Calculated properties

## tetragonal AgCuAl2Se4 (I-42m, no. 121), positive charge carriers (holes)
r2SCAN + SOC results
remark: The undoped crystal's own electrons and holes change the coefficient by 10 μV/K or more up to 10¹⁸ per cm³ at 900 K, and the second set's often at heavier doping and lower temperature too. Those values hang on the gap, and on giving electrons and holes the same relaxation time. r2SCAN usually makes a gap too narrow. HSE06 gives these bands a gap of 1.68 eV
S at carrier concentration 1e+18 cm⁻³ and T = 600 K: 682 μV K⁻¹
S at carrier concentration 1e+19 cm⁻³ and T = 600 K: 484 μV K⁻¹
S at carrier concentration 1e+20 cm⁻³ and T = 600 K: 293 μV K⁻¹
S at carrier concentration 1e+21 cm⁻³ and T = 600 K: 137 μV K⁻¹

## monoclinic SbAsSe3 (P21/m, no. 11), electrons as charge carriers
HSE06 + SOC results
S at carrier concentration 1e+18 cm⁻³ and T = 600 K: -413 μV K⁻¹
S at carrier concentration 1e+19 cm⁻³ and T = 600 K: -311 μV K⁻¹
S at carrier concentration 1e+20 cm⁻³ and T = 600 K: -181 μV K⁻¹
S at carrier concentration 1e+21 cm⁻³ and T = 600 K: -92 μV K⁻¹

## orthorhombic GaSbS3 (Pnma, no. 62), electrons as charge carriers
r2SCAN + SOC results
S at carrier concentration 1e+18 cm⁻³ and T = 600 K: -550 μV K⁻¹
S at carrier concentration 1e+19 cm⁻³ and T = 600 K: -353 μV K⁻¹
S at carrier concentration 1e+20 cm⁻³ and T = 600 K: -172 μV K⁻¹
S at carrier concentration 1e+21 cm⁻³ and T = 600 K: -56 μV K⁻¹

## rhombohedral Sr3ScIrO6 (R-3c, no. 167), electrons as charge carriers
r2SCAN + SOC results
S at carrier concentration 1e+18 cm⁻³ and T = 600 K: -702 μV K⁻¹
S at carrier concentration 1e+19 cm⁻³ and T = 600 K: -504 μV K⁻¹
S at carrier concentration 1e+20 cm⁻³ and T = 600 K: -307 μV K⁻¹
S at carrier concentration 1e+21 cm⁻³ and T = 600 K: -124 μV K⁻¹